Q: What does r2SCAN+rVV10 give for monoclinic Sn$_{4}$S$_{2}$TeSe (No. 6)?
A: The unit cell volume (8 atoms) is 219.8 Å³ and the volume per atom is 27.48 Å³.

Q: What does PBEsol give for CoAl (P213)?
A: The unit cell volume (8 atoms) is 93.89 Å³.

Q: What does PBE+D3(BJ) give for rhombohedral In$_{2}$PAs (No. 160)?
A: The unit cell volume (hexagonal axes) is 324.8 Å³ and the number of atoms in the cell is 12.

Q: What does PBEsol give for cubic perovskite SrTaO$_{3}$ (No. 221)?
A: The unit cell volume is 65.14 Å³ and the number of formula units Z is 1.

Q: What does r2SCAN give for Sr2CuGaO3S (P4/nmm)?
A: The unit cell volume is 235.6 Å³ and the number of atoms in the cell is 16.

Task: estimate the MACE-MPA-0 (machine-learned potential) result for orthorhombic Ti$_{3}$Zn$_{2}$Ga (No. 65).
Answer: unit cell volume 187.4 Å³ and number of atoms in the cell 12

Task: estimate the PET-OMat-S (machine-learned potential) result for orthorhombic GdCoPbSi$_{2}$ (No. 42).
Answer: unit cell volume (Z = 4) 383.6 Å³ and volume per atom 19.18 Å³

Task: estimate the PET-OMAD-S (machine-learned potential) result for trigonal Na$_{2}$Pb$_{7}$ (No. 164) (remark: doubtful: it relaxed to a cell whose proportions differ from the given one's by over 8%).
Answer: unit cell volume 300.3 Å³ and number of formula units Z 1

Q: What does PET-OMat-S (machine-learned potential) give for Y2ScPt6Pd3 (C2/m)?
A: The unit cell volume (Z = 2) is 408.5 Å³.

Task: estimate the PBEsol result for scheelite-type BaWO$_{4}$.
Answer: unit cell volume 397.5 Å³ and number of formula units Z 4

Q: What does r2SCAN+rVV10 give for tetragonal PbWO$_{4}$?
A: The unit cell volume is 355.7 Å³, the number of formula units Z is 4 and the volume per atom is 14.82 Å³.

Task: estimate the HSE06 result for cubic Hf$_{4}$PdPt$_{3}$Ge$_{4}$ (No. 215).
Answer: unit cell volume 229.9 Å³ and number of formula units Z 1

Q: What does rVV10 give for TiCoSn (F-43m)?
A: The unit cell volume is 214.4 Å³ and the number of atoms in the cell is 12.

Task: estimate the r2SCAN+rVV10 result for tetragonal AlAsO$_{4}$ (No. 82).
Answer: unit cell volume (12 atoms) 188.9 Å³

Task: estimate the r2SCAN+D3(BJ) result for trigonal Sn$_{3}$S$_{2}$Se$_{2}$Te$_{2}$ (No. 156).
Answer: unit cell volume 244.3 Å³ and number of atoms in the cell 9

Q: What does r2SCAN give for TiPt3Li2 (Cmmm)?
A: The unit cell volume (12 atoms) is 165.6 Å³.